Simulation summary

Q: What does r²SCAN give for HfMnNiZn2Ge4 (space group Amm2)?
A: The unit cell volume (Z = 16) is 2568 Å³ and the volume per atom is 17.83 Å³.

Task: estimate the GGA-PBEsol result for orthorhombic MoSe₃ (space group Imma, No. 74).
Answer: unit cell volume (16 atoms) 354.0 Å³

Q: What does GGA-PBEsol give for BaGaSb (space group P3m1)?
A: The conventional cell volume is 92.93 Å³ and the number of atoms in the cell is 3.

Task: estimate the PET-OMat-S (machine-learned potential) result for trigonal RbNa₅P₂ (space group P3m1, No. 156).
Answer: unit cell volume 222.2 Å³, number of formula units Z 1 and volume per atom 27.77 Å³